DFT results

a-Ge₀.₁₃Te₀.₆₉Se₀.₁₈
functional: r2SCAN with HSE06's shift
remark: a learned potential made the glass
index of refraction at 1550 nm: 4.301

Ca₃TeSe₂ in P3̄m1, n-type conduction
functional: HSE06 + SOC
thermopower at 900 K for a doping level of 1e+18 cm⁻³: -628 μV/K
thermopower at 900 K for a doping level of 1e+19 cm⁻³: -431 μV/K
thermopower at 900 K for a doping level of 1e+20 cm⁻³: -238 μV/K
thermopower at 900 K for a doping level of 1e+21 cm⁻³: -83 μV/K

Ta2Ru3Sn2 in R3m
functional: HSE06 + SOC
intrinsic Seebeck coefficient at 600 K with DOS scattering: -371 μV/K
intrinsic Seebeck coefficient at 900 K with DOS scattering: -254 μV/K

film of Ni(100) on Ge(100)
functional: r2SCAN+rVV10
minimum distance across the interface d_min: 2.25 Å
interface dipole Δ: 0.41 eV

ZnGeAsP in Cc, Ge monovacancy, in the growth that favours it most
functional: r2SCAN with HSE06 band edges
formation energy at the VBM for charge state 0: 1.66 eV
formation energy at the VBM for charge state -1: 3.11 eV
formation energy at the VBM for charge state -2: 4.28 eV
formation energy at the VBM for charge state -3: 5.66 eV
formation energy at the VBM for charge state -4: 7.03 eV

PdAu2Ga8 in C2/m
functional: DFT-r2SCAN
width of the hyperbolic region: 0.00 eV
mean imaginary part of the interband dielectric function from 800 to 2500 nm: 64

intermetallic BaZnIn in P6̄m2
functional: DFT-r2SCAN
ωp: 3.41 eV
root-mean-square Fermi velocity: 5.77 ×10⁵ m/s
ρλ: 26.4 ×10⁻¹⁶ Ω m²
minimum unscreened plasma frequency: 2.56 eV
plasma frequency along the direction where it is highest: 4.66 eV
ρ × λ (best axis): 13.3 ×10⁻¹⁶ Ω m²

ordered Sr₂Mg₀.₅Zn₀.₅Sb₂ in Cm
functional: DFT-r2SCAN
orientationally averaged effective hole mass (harmonic average): 0.319 m₀